| Compound | Symmetry | Theory | Result |
|---|---|---|---|
| ZrNb2CN2 | Immm | DFT (LDA) | volume of the conventional unit cell (Z = 2) 132.4 Å³; volume per atom 11.03 Å³ |
| Zr2TiNi2 | Immm | DFT (r2SCAN) | volume of the conventional unit cell (10 atoms) 167.8 Å³ |
| NaH (sodium hydride) | R3m, #160 | TPSS | volume of the conventional unit cell (hexagonal axes) 168.1 Å³; number of formula units Z 6 |
| Be5Si3P6Te2 | I-43m | hybrid DFT (HSE06) | volume of the conventional unit cell 1138 Å³; number of formula units Z 4 |